Calculated properties

Calculations on La6CoNiSn2 (I4/mmm) with r²SCAN yield an imaginary part of the interband dielectric function at 3 eV of 14 and an imaginary part of the interband dielectric function at 5 eV of 6.8. With r²SCAN, we obtain for the CuZn/Si(111) interface an interfacial energy of 0.94 J m-2. Calculations on Mo2VNbB4 (No. 38) with r²SCAN yield a formation energy from the elements of -0.70 eV atom⁻¹. Calculations on SnPbTeO6 (No. 163) with r²SCAN yield a mean atoms-in-molecules (AIM) basin volume for Pb of 22.3 Å^3, a mean atoms-in-molecules (AIM) basin volume for Sn of 10.2 Å^3, a mean atoms-in-molecules (AIM) basin volume for Te of 8.7 Å^3 and a mean atoms-in-molecules (AIM) basin volume for O of 15.3 Å^3.